Calculated properties

When BaHLuTe2 (space group P4/mmm) is calculated with r²SCAN, the volume of the conventional unit cell (Z = 1) is 150.4 Å³.
We ran r2SCAN+U on iron orthosilicate (space group P21/m) and found that its volume of the conventional unit cell is 148.3 Å³ and its number of atoms in the cell is 14.
When In2S3 (space group R-3c) is calculated with LDA, the cell volume V (hexagonal axes, Z = 6) is 640.3 Å³ and the volume per atom is 21.34 Å³.
We ran PET-OMat-S (machine-learned potential) on Cu3Ge2SiTi3 (space group P-62m) and found that its cell volume V (9 atoms) is 129.4 Å³ and its volume per atom is 14.37 Å³.
We ran PBEsol on sulfur (space group P3121) (remark: doubtful) and found that its unit-cell volume is 74.74 Å³ and its number of atoms in the cell is 3.
We ran r²SCAN on ordered Zr2Se0.75S0.25 (space group Imm2) and found that its cell volume is 517.6 Å³, its number of atoms in the cell is 24 and its volume per atom is 21.57 Å³.
We ran OFR2 on Cl4CsH2K (space group I422) and found that its cell volume is 416.3 Å³, its number of formula units Z is 2 and its volume per atom is 26.02 Å³.
We ran r²SCAN on thallium antimony sulfide (space group R-3m) and found that its cell volume V (hexagonal axes) is 311.0 Å³ and its number of atoms in the cell is 12.
We ran HSE06 on BaIrP2Rh (space group I-4m2) and found that its conventional cell volume is 195.8 Å³ and its number of atoms in the cell is 10.
When CdCs2Ge3Se8 (space group P212121) is calculated with PBEsol, the volume of the conventional unit cell (56 atoms) is 1730 Å³.
When B3BiCd4O10 (space group Cm) is calculated with HSE06, the unit cell volume (36 atoms) is 442.4 Å³.
When AlCTaTi (space group P-3m1) is calculated with PBE, the conventional cell volume (8 atoms) is 113.9 Å³.
We ran r2SCAN+rVV10 on AgCl4RbSr (space group P21/m) and found that its unit cell volume (Z = 2) is 402.4 Å³.
We ran HSE06 on CsNa2RbS2 (space group P4mm) and found that its unit cell volume is 175.8 Å³ and its number of formula units Z is 1.
We ran r²SCAN on CeCo2Ga8 (space group Pbam) and found that its cell volume is 702.2 Å³ and its number of formula units Z is 4.
We ran PBE on B6Ru21V2 (space group Fm-3m) and found that its conventional cell volume is 1430 Å³ and its number of formula units Z is 4.
When BaSrLaRuO6 (space group F-43m) is calculated with LDA (remark: not the ground state), the volume of the unit cell (40 atoms) is 594.1 Å³ and the volume per atom is 14.85 Å³.
When AgAuCl5 (space group C2/m) is calculated with vdW-DF-cx (remark: doubtful: it relaxed to a cell whose proportions differ from the given one's by over 8%), the unit cell volume (Z = 2) is 374.5 Å³.
When InMo3Se3 (space group P63/m) is calculated with PET-OMAD-S (machine-learned potential), the cell volume V is 298.1 Å³ and the number of formula units Z is 2.
We ran r²SCAN on Rh2Sb3Y3 (space group R3m) and found that its unit cell volume (hexagonal axes) is 569.8 Å³ and its number of atoms in the cell is 24.
When D022 tantalum trialuminide is calculated with r²SCAN, the unit-cell volume is 125.0 Å³ and the number of atoms in the cell is 8.
When Br5Cs2FRe (space group I4mm) is calculated with SevenNet-l3i5 (machine-learned potential) (remark: not the ground state), the unit cell volume (18 atoms) is 659.4 Å³ and the volume per atom is 36.63 Å³.
We ran r²SCAN on thulium titanate (space group Fd-3m) and found that its unit-cell volume (88 atoms) is 998.8 Å³ and its volume per atom is 11.35 Å³.
We ran PBEsol on zinc-blende indium phosphide and found that its unit cell volume (Z = 4) is 203.1 Å³.